DFT results

- monoclinic IrInCu<sub>2</sub>O<sub>6</sub> [C2/c]: HSE06 calculated least direct gap 1.25 eV
- orthorhombic CdTl<sub>2</sub>LiCl<sub>5</sub> [Cmc2<sub>1</sub>]: r2SCAN+rVV10 calculated least direct gap 3.21 eV, calculated band gap with spin-orbit coupling 3.10 eV